Simulation summary

At the rMS-RPBEl level, ordered Ba0.75Ca0.25 (space group Fm-3m, cubic) shows a formation energy per atom of 0.02 eV/atom.
According to r²SCAN, KTl2Rh3F12 (space group R-3m, rhombohedral) has a formation energy per atom of -2.02 eV/atom.
According to r²SCAN, SrPtZnAl2 (space group I4mm) has a formation energy per atom of -0.69 eV/atom.
According to r²SCAN, Na2CrH5 (space group Pnma, orthorhombic) has a formation energy per atom of -0.21 eV/atom.
At the RPA@r2SCAN level, CoNiB2 (space group Pmc21, orthorhombic) (remark: doubtful: it includes the strain energy of another functional's geometry) shows a formation energy per atom of -0.19 eV/atom.
According to r²SCAN, Sr2Pt4Sn3Ge (space group P-4m2) has a formation energy per atom of -0.82 eV/atom.
According to r2SCAN+rVV10, Sr4Nb3O10 (space group I4/mmm, tetragonal) has a formation energy per atom of -3.14 eV/atom.
According to r2SCAN+rVV10, HgB2F6 (space group C2/c) has a formation energy per atom of -2.61 eV/atom.
At the r²SCAN level, Ti6AuBi2 (space group P-62m, hexagonal) shows a formation energy per atom of -0.21 eV/atom.
According to r²SCAN, SrAl (space group Pmmn) has a formation energy per atom of -0.24 eV/atom.
At the HSE level, BiAlF6 (space group R-3, rhombohedral) shows a formation energy per atom of -3.07 eV/atom.
According to r²SCAN, La2Zn5Si3 (space group P4mm, tetragonal) has a formation energy per atom of -0.50 eV/atom.
At the r2SCAN+U level, Ba2AcPuO6 (space group P21/c) shows a formation energy per atom of -3.30 eV/atom.
According to PET-MAD-S 1.6 (machine-learned potential), NaAuF2 (space group P63/mmc, hexagonal) has a formation energy per atom of -1.71 eV/atom.
At the GGA-PBEsol level, Y3GaO (space group Pm-3m, cubic) shows a formation energy per atom of -1.52 eV/atom.
At the r²SCAN level, Cd4Be3S6Se (space group R3m, rhombohedral) shows a formation energy per atom of -0.80 eV/atom.